DFT results

- monoclinic MoVS2Se2 (Cm, No. 8): PBEsol+DMFT Sommerfeld coefficient 14.196 mJ/(mol K²)
- La3PdAg (C2/m): DFT (r2SCAN) distance to the convex hull 55 meV atom⁻¹, atomization energy per atom 4.16 eV per atom, N(EF) 0.96 per eV per atom, band value of the electronic specific heat coefficient 11.25 mJ/(mol K²), crystallographic density Dx 6.93 g/cm3
- tetragonal RhMnO4 (I41md, No. 109): r2SCAN+U distance to the convex hull 22 meV atom⁻¹, N(EF) 0.12 per eV per atom, band value of the electronic specific heat coefficient 1.62 mJ/(mol K²), crystallographic density Dx 6.23 g/cm3
- rhombohedral La2AsSe (R-3m, No. 166): r2SCAN+rVV10 distance to the convex hull 0.0 meV atom⁻¹, atomization energy per atom 5.66 eV per atom, N(EF) 0.39 per eV per atom, band value of the electronic specific heat coefficient 3.68 mJ/(mol K²), crystallographic density Dx 6.23 g/cm3
- KEu4S5 (C2/m): r2SCAN+rVV10 distance to the convex hull 0.0 meV atom⁻¹, atomization energy per atom 4.91 eV per atom, N(EF) 1.13 per eV per atom, band value of the electronic specific heat coefficient 26.5 mJ/(mol K²), crystallographic density Dx 5.22 g/cm3
- Al19Ti31Zr50 amorphous alloy: DFT (r2SCAN) (remark: a learned potential made the glass) N(EF) 1.1 per eV per atom, γ_bare 3.1 ×10⁻⁴ k_B/K per atom
- Be2B2O5 (Pna21): r2SCAN, harmonic band-edge frequency ratio f_upper/f_lower of the first phononic bandgap calculated with r2SCAN (1 if no gap exists) 1, zero-point energy EZP from r2SCAN phonons 127.5 meV atom⁻¹, vib. entropy (298 K, r2SCAN) 59.4 J/(mol K)
- roquesite (InCuS2): DFT (PBEsol) lowest zone-center optical phonon frequency (negative if imaginary) 72.31 1/cm, isotropically averaged linear thermal expansion coefficient (TEC) at room temperature 6.744 ppm/°C, overall Grueneisen parameter (T = 300 K) 0.836, CP(T = 300 K) 91.88 J/(mol K), entropy at 298.15 K 132.48 J/(mol K)
- monoclinic BiGaBa2As (P21/m, No. 11): r2SCAN+rVV10 distance to the convex hull 68 meV atom⁻¹, atomization energy per atom 3.60 eV per atom, N(EF) 0.43 per eV per atom, band value of the electronic specific heat coefficient 5.15 mJ/(mol K²), crystallographic density Dx 5.86 g/cm3, DFT+SOC formation energy -0.976 eV per atom
- RhAs2 (P21/c): DFT (r2SCAN) heat capacity at constant volume (50 K) 12.3 J/(mol K), heat capacity at constant volume (100 K) 39.3 J/(mol K), heat capacity at constant volume (200 K) 62.4 J/(mol K), heat capacity at constant volume (298 K) 68.7 J/(mol K), heat capacity at constant volume (600 K) 73.2 J/(mol K), heat capacity at constant volume (1000 K) 74.4 J/(mol K)
- t-HfO2: DFT (PBEsol) isotropically averaged linear thermal expansion coefficient (TEC) at room temperature 12.03 ppm/°C, overall Grueneisen parameter (T = 300 K) 2.491, CP(T = 300 K) 58.35 J/(mol K), entropy at 298.15 K 62.16 J/(mol K); vs experiment: HfO2 (hafnia): standard entropy = 14.18 cal/(mol K) (298.15 K); HfO2 (monoclinic, P21/c): linear thermal expansion coefficient = 6.45 10⁻⁶/K (298 to 1973 K); HfO2 (phase not stated): heat capacity = 60.25 J/(mol K) (298.15 K)
- YVGe (P4/nmm), (100) surface, 7.7 Å film: PBEsol+DMFT Sommerfeld coefficient 8.136 mJ/(mol K²)
- MoRu2, (0001) film, about 13 Å thick, with Ni for the outermost Ru: PBEsol+DMFT Sommerfeld coefficient 7.422 mJ/(mol K²)
- orthorhombic V3KO7 (Pmmn, No. 59): harmonic phonons (r2SCAN+U, with PBEsol+U's Born charges) ω_upper/ω_lower of the lowest-lying phonon gap (r2SCAN+U, 1 if none) 1.03, r2SCAN+U ZPE 72.4 meV atom⁻¹, phonon entropy at 298 K calculated with r²SCAN+U 227 J/(mol K), harmonic isochoric heat capacity at 298 K from r2SCAN with a Hubbard U correction 202 J/(mol K)
- trigonal Au2PuRbSb2 (P-3m1, No. 164): r2SCAN+rVV10 distance to the convex hull 0.0 meV atom⁻¹, atomization energy per atom 3.62 eV per atom, N(EF) 0.08 per eV per atom, band value of the electronic specific heat coefficient 1.14 mJ/(mol K²), crystallographic density Dx 9.16 g/cm3, DFT+SOC formation energy -0.646 eV per atom
- hexagonal Co3Mn (P63/mmc, No. 194): PBEsol+DMFT Sommerfeld coefficient 34.516 mJ/(mol K²)
- MgO: DFT (r2SCAN) isotropically averaged linear thermal expansion coefficient (TEC) at room temperature 9.857 ppm/°C, overall Grueneisen parameter (T = 300 K) 1.551, CP(T = 300 K) 36.84 J/(mol K), entropy at 298.15 K 26.00 J/(mol K); vs experiment: linear thermal expansion coefficient = 13.5 10⁻⁶/K (average), Grüneisen parameter = 1.55 (periclase, single crystal, 298 K), heat capacity = 37.15 J/(mol K) (periclase, 298 K), standard entropy = 27 J/(mol K) (cubic)
- defect chalcopyrite Al2HgS4: DFT (r2SCAN) heat capacity at constant volume (50 K) 41.3 J/(mol K), heat capacity at constant volume (100 K) 80.5 J/(mol K), heat capacity at constant volume (200 K) 130.2 J/(mol K), heat capacity at constant volume (298 K) 150.5 J/(mol K), heat capacity at constant volume (600 K) 168.0 J/(mol K), heat capacity at constant volume (1000 K) 172.2 J/(mol K)
- YNiSn3 (I4mm): DFT (r2SCAN) distance to the convex hull 162 meV atom⁻¹, atomization energy per atom 4.03 eV per atom, N(EF) 0.39 per eV per atom, band value of the electronic specific heat coefficient 4.65 mJ/(mol K²), crystallographic density Dx 7.17 g/cm3, DFT+SOC formation energy -0.318 eV per atom
- hexagonal V4RuS8 (P63/mmc, No. 194): DFT (r2SCAN) distance to the convex hull 82 meV atom⁻¹, atomization energy per atom 4.77 eV per atom, N(EF) 0.24 per eV per atom, band value of the electronic specific heat coefficient 7.3 mJ/(mol K²), crystallographic density Dx 4.51 g/cm3
- tetragonal Sn4IrRh3Ca2 (P-4m2, No. 115): DFT (r2SCAN) distance to the convex hull 21 meV atom⁻¹, atomization energy per atom 4.68 eV per atom, N(EF) 0.49 per eV per atom, band value of the electronic specific heat coefficient 11.5 mJ/(mol K²), crystallographic density Dx 8.23 g/cm3, DFT+SOC formation energy -0.607 eV per atom
- rhombohedral Zn12Pd5La2 (R-3m, No. 166): DFT (r2SCAN) distance to the convex hull 60 meV atom⁻¹, atomization energy per atom 2.89 eV per atom, N(EF) 0.49 per eV per atom, band value of the electronic specific heat coefficient 22.0 mJ/(mol K²), crystallographic density Dx 8.34 g/cm3
- tetragonal AgMnY2 (P4/mmm, No. 123): DFT (r2SCAN) distance to the convex hull 41 meV atom⁻¹, atomization energy per atom 3.74 eV per atom, N(EF) 0.79 per eV per atom, band value of the electronic specific heat coefficient 7.44 mJ/(mol K²), crystallographic density Dx 5.94 g/cm3
- monoclinic RuNi2Ca4C5 (C2/m, No. 12): DFT (r2SCAN) distance to the convex hull 40 meV atom⁻¹, atomization energy per atom 5.37 eV per atom, N(EF) 0.39 per eV per atom, band value of the electronic specific heat coefficient 11.0 mJ/(mol K²), crystallographic density Dx 3.78 g/cm3
- hexagonal SnRhEr (P-62m, No. 189): DFT (r2SCAN) vibrational entropy at 50 K 17.4 J/(mol K), vibrational entropy at 100 K 50.1 J/(mol K), vibrational entropy at 200 K 95.4 J/(mol K), vibrational entropy at 298 K 123.9 J/(mol K), vibrational entropy at 600 K 175.5 J/(mol K), vibrational entropy at 1000 K 213.6 J/(mol K)
- monoclinic AgCu2Au2Ni4 (Cm, No. 8): PBEsol+DMFT Sommerfeld coefficient 47.709 mJ/(mol K²)
- Ta4Nb2Sn3C3 (C2/c): DFT (r2SCAN) distance to the convex hull 90 meV atom⁻¹, atomization energy per atom 6.86 eV per atom, N(EF) 0.36 per eV per atom, band value of the electronic specific heat coefficient 10.3 mJ/(mol K²), crystallographic density Dx 11.44 g/cm3, DFT+SOC formation energy -0.422 eV per atom
- hexagonal Ni3Mo (P63/mmc, No. 194): PBEsol+DMFT Sommerfeld coefficient 12.688 mJ/(mol K²)
- Eu5Rh2 (C2/c): DFT (r2SCAN) distance to the convex hull 0.0 meV atom⁻¹, atomization energy per atom 3.49 eV per atom, N(EF) 0.87 per eV per atom, band value of the electronic specific heat coefficient 14.35 mJ/(mol K²), crystallographic density Dx 7.78 g/cm3
- cubic K3TeH (Pm-3m, No. 221): DFT (PBEsol) lowest zone-center optical phonon frequency (negative if imaginary) 69.36 1/cm, isotropically averaged linear thermal expansion coefficient (TEC) at room temperature 41.39 ppm/°C, overall Grueneisen parameter (T = 300 K) 1.738, CP(T = 300 K) 114.95 J/(mol K), entropy at 298.15 K 198.85 J/(mol K)
- cubic AlIrY4 (F-43m, No. 216): DFT (r2SCAN) distance to the convex hull 0.0 meV atom⁻¹, atomization energy per atom 5.11 eV per atom, N(EF) 0.64 per eV per atom, band value of the electronic specific heat coefficient 9.06 mJ/(mol K²), crystallographic density Dx 6.16 g/cm3, DFT+SOC formation energy -0.569 eV per atom
- CaNiCN (P4/nmm): PBEsol+DMFT Sommerfeld coefficient 2.616 mJ/(mol K²)